Within DFT (r2SCAN), ordered Ba₀.₇₅Ca₀.₂₅Pd₂ (space group R3m) is found to have a wavelength of the reflectance dip of 450 nm and a reflectivity at the bottom of the spectral dip of 42 %.
Within DFT (r2SCAN), ScPtZnAl (space group F4̄3m) is found to have a wavelength of the reflectance dip of 440 nm and a reflectivity at the bottom of the spectral dip of 36 %.
Within r²SCAN+rVV10, Ni₂AsSe₂ (space group P6₃/mmc) is found to have a wavelength of the reflectance dip of 740 nm and a reflectivity at the bottom of the spectral dip of 51 %.
Within DFT (r2SCAN), La₄MgIn₃ (space group I4/mmm) is found to have a wavelength of the reflectance dip of 620 nm and a reflectivity at the bottom of the spectral dip of 55 %.
Within r²SCAN+rVV10, Rb₂Sc₂Sb₂S (space group I4/mmm) is found to have a wavelength of the reflectance dip of 630 nm and a reflectivity at the bottom of the spectral dip of 30 %.
Within r²SCAN+rVV10, LaTeS (space group P4/nmm) is found to have a wavelength of the reflectance dip of 460 nm and a reflectivity at the bottom of the spectral dip of 20 %.
Pr₅Bi₃ (space group P6₃/mcm) was studied in r²SCAN+rVV10, where its wavelength of the reflectance dip equals 560 nm and its reflectivity at the bottom of the spectral dip equals 36 %.
Within DFT (r2SCAN), MgRu₂Sn (space group P4/mmm) is found to have a wavelength of the reflectance dip of 660 nm and a reflectivity at the bottom of the spectral dip of 32 %.
Sc3CBi (space group Pm-3m) was studied in DFT (r2SCAN), where its wavelength of the reflectance dip equals 490 nm and its reflectivity at the bottom of the spectral dip equals 29 %.
Mg₂TaIr₃ (space group Cmmm) was studied in DFT (r2SCAN), where its wavelength of the reflectance dip equals 410 nm and its reflectivity at the bottom of the spectral dip equals 46 %.
Ba2Pt3CuSn4 (space group P-4m2) was studied in DFT (r2SCAN), where its wavelength of the reflectance dip equals 740 nm and its reflectivity at the bottom of the spectral dip equals 59 %.
LiC12 (space group P6/mmm) was studied in r²SCAN+rVV10, where its wavelength of the reflectance dip equals 510 nm and its reflectivity at the bottom of the spectral dip equals 13 %.
Within DFT (r2SCAN), HoIr (space group Pm3̄m) is found to have a wavelength of the reflectance dip of 460 nm and a reflectivity at the bottom of the spectral dip of 29 %.
Within r²SCAN+rVV10, Sn₂Se₂S (space group Cmc2₁) is found to have a wavelength of the reflectance dip of 650 nm and a reflectivity at the bottom of the spectral dip of 36 %.
Within DFT (r2SCAN), SrMgAu₄Sn₂ (space group R3̄m) is found to have a wavelength of the reflectance dip of 420 nm and a reflectivity at the bottom of the spectral dip of 59 %.
PdGe₂ (space group Cmce) was studied in DFT (r2SCAN), where its wavelength of the reflectance dip equals 740 nm and its reflectivity at the bottom of the spectral dip equals 58 %.